Within r2SCAN's harmonic phonons, and in part a learned potential's expansion of a structure that it relaxed and DFT didn't, ScAlO$_{3}$ perovskite is found to have a ΔE$_{g}$(ZPR) with r²SCAN phonons of -682 meV, a ΔE$_{g}$(300 K) vs. the clamped-nuclei gap (r²SCAN phonons) of -764 meV and a dE_g/dT near 300 K (r2SCAN phonons) of -0.594 meV/K.